Computed values

Compound; Symmetry; Case; Method; Remark; Result; experiment
ilmenite-type CdGeO3; -; neutral vacancy on the germanium sublattice, Ge-rich regime; r²SCAN; -; defect formation energy 10.22 eV; -
CsBeAuS2; Cmme; -; r²SCAN+rVV10; -; formation energy -1.02 eV per atom; -
Sc2Rh3Al9 intermetallic; C2/c; (1 1 -1) surface; r²SCAN; -; surface energy 1.90 J/m²; -
Sc3Pd2 intermetallic; P4/mbm; (1 0 0) surface, t_film = 7.3 Å; PBEsol+DMFT; -; "largest lasting magnetic moment of any d shell in the paramagnetic regime 0.014 μ_B; largest instantaneous d-shell moment m_inst 0.716 μ_B; m*/m_band 1.001"; -
potassium thallium beryllium fluoride (KTlBeF6); P21/m; -; r²SCAN; -; formation energy -2.79 eV per atom; -
rubidium titanium tungsten oxide (Rb2TiW3O12); C2; -; r²SCAN shifted to the HSE06 gap; -; "refractive index nb at 589 nm 2.10; principal index of refraction at λ = 589 nm with vibration direction 52° from c 2.16; refractive index at 589 nm in a direction 19° from the a axis 2.24"; -
La2GeSi2; Cmcm; -; r²SCAN; -; "elastic tensor component C11 98.1 GPa; elastic tensor component C12 47.7 GPa; elastic tensor component C13 56.1 GPa; elastic tensor component C22 163 GPa; elastic tensor component C23 44.0 GPa; elastic tensor component C33 112 GPa"; -
Pnma BaCu2Se2(101) on R-3m Bi2Se3(0001); -; -; r²SCAN+rVV10; -; "work of separation 0.363 J/m²; shortest interfacial contact distance 2.53 Å; interface dipole (ID) -0.411 eV"; -
C22H22CoN8O6S2; P-1; -; r²SCAN+rVV10 shifted to the HSE06 gap; -; "absorption threshold for vertical transitions at α = 1 μm⁻¹ 4.81 eV; theoretical optical absorption onset relative to Eg 1.23 eV; absorption threshold for vertical transitions at α = 10 μm⁻¹ 5.12 eV; direct-transition absorption coefficient α(589 nm) 0.00 per μm; theoretical maximum power conversion efficiency of a 0.5 μm thick solar cell from direct absorption 0.1 %"; -
FeBaSi3O9; Cc; -; r²SCAN+U; -; average volume per atom 13.2 Å^3/atom; -
In4Bi; P-3m1; +1.6% uniaxial strain along [1-100]; r²SCAN+SOC; -; average volume per atom 28.1 Å^3/atom; -
BaPd4Au8 intermetallic; I4/mmm; -; r²SCAN; -; "average net Bader charge per Ba atom 1.39 e; average net Bader charge per Pd atom -0.03 e; average net Bader charge per Au atom -0.16 e"; -
stannite-type SnCoCu2S4; -; -; r²SCAN and PBEsol+U; -; "elastic tensor component C11 105 GPa; elastic tensor component C12 68.0 GPa; elastic tensor component C13 63.3 GPa; elastic tensor component C33 103 GPa; elastic tensor component C44 44.0 GPa; elastic tensor component C66 48.7 GPa"; -
samarium rhenium silicide (Sm2Re3Si5); P4/mnc; -; r²SCAN; -; "bare plasma frequency ωpl 1.85 eV; √⟨v_F²⟩ 2.55 ×10⁵ m/s; λ × ρ0 39.4 ×10⁻¹⁶ Ω m²; ωp,min 1.15 eV; largest intraband plasma frequency 2.75 eV; ρλ along the most favorable axis 18.6 ×10⁻¹⁶ Ω m²"; -
ScRh3C; Pm-3m; -; r²SCAN; -; "dω/dP of the highest-frequency phonon 6.8 cm-1/GPa; Grüneisen constant of the highest-frequency vibration 4.01; lowest mode Grüneisen constant from 50 cm-1 upwards 1.2; B 231 GPa"; -
calcium iridium oxide (Ca2IrO4); I4/mmm; -; r²SCAN; -; formation energy -2.13 eV per atom; -
MgAg2SiSe3S; Cm; (0 0 1) surface, outermost layer half a plane of Ag, subsurface Se, from the bulk band edges; HSE; -; surface ionization potential (IP) 5.46 eV; -
ScPrTeO6; P-31c; -; r²SCAN; 4f levels left out; "hull distance 18 meV/atom; D_calc 5.43 g/cm^3; formation energy with SOC -2.659 eV per atom"; -
CuAg2GeS4; I-4; (1 1 0) surface, outermost layer S, subsurface AgCu; r²SCAN; -; electron work function 5.91 eV; -
ilmenite-type SnMgO3; -; -; RS-DDH; -; theoretical energy band gap 5.57 eV; SnMgO3 (phase not stated): optical gap = 3.38 eV (film, direct allowed, spray-deposited from 1:1 Mg:Sn solution, annealed at 500 C, Tauc plot)
MgFeRhIr intermetallic; F-43m; -; r²SCAN; -; "Js 0.89 T; spin polarisation P(EF) 31 %"; -
C11H9CuIN3O; P-1; -; r²SCAN+rVV10; -; "ratio of bulk modulus to shear modulus 3.27; longitudinal sound velocity vL 2.85 km s⁻¹; transverse acoustic velocity 1.33 km s⁻¹; mean sound velocity vm 1.50 km s⁻¹; ΘD 196 K; minimum lattice thermal conductivity 0.59 W/(m K)"; -
hafnium niobium carbide (HfNb2C2); R-3m; -; rVV10; doubtful: it includes the strain energy of another functional's geometry; formation energy -0.67 eV per atom; -
Ti2TcFe intermetallic; Fm-3m; -; PBEsol+DMFT at 600 K with a fixed double counting, paramagnetic; -; "DMFT gap in the paramagnetic phase 0.0 eV; m*/m_band (DMFT) 1.28; γ_DMFT per f.u. 13.9 mJ/(mol K²); largest instantaneous local magnetic moment along one axis from DMFT 1.76 μ_B; DMFT local moment m_loc on long timescales 0.28 μ_B"; -